Simulation summary

crystal	space group	theory	result
Ba6Ag2AuO	P21/c	r²SCAN	Ba 5d projected DOS at the Fermi level (states/eV per Ba atom) 0.74; Ag 4d projected DOS at the Fermi level (states/eV per Ag atom) 0.024; Au 5d projected DOS at the Fermi level (states/eV per Au atom) 0.027; O 2p projected DOS at the Fermi level (states/eV per O atom) 0.062
Ba2Pt7In12	P-6	r²SCAN	Ba 5d projected DOS at the Fermi level (states/eV per Ba atom) 0.34; Pt 5d projected DOS at the Fermi level (states/eV per Pt atom) 0.20; In 5s projected DOS at the Fermi level (states/eV per In atom) 0.052; In 5p projected DOS at the Fermi level (states/eV per In atom) 0.33
La4GdSe5	R-3m	r²SCAN+rVV10	La 5d projected DOS at the Fermi level (states/eV per La atom) 0.84; La 4f projected DOS at the Fermi level (states/eV per La atom) 0.21; Gd 5d projected DOS at the Fermi level (states/eV per Gd atom) 0.73; Gd 4f projected DOS at the Fermi level (states/eV per Gd atom) 0.21; Se 4p projected DOS at the Fermi level (states/eV per Se atom) 0.064
Y2PtSi2	P4/mbm	r²SCAN	Y 4d projected DOS at the Fermi level (states/eV per Y atom) 0.58; Pt 5d projected DOS at the Fermi level (states/eV per Pt atom) 0.13; Si 3p projected DOS at the Fermi level (states/eV per Si atom) 0.070